formula & symmetry & functional & result \\
\hline
monoclinic InNb3O9 & P2_1/m & DFT (r2SCAN) & unit cell volume 313.0 Å³; number of formula units Z 2; volume per atom 12.04 Å³ \\
Li2PbSe3 & Imm2 & DFT (r2SCAN) & unit cell volume (Z = 2) 318.5 Å³ \\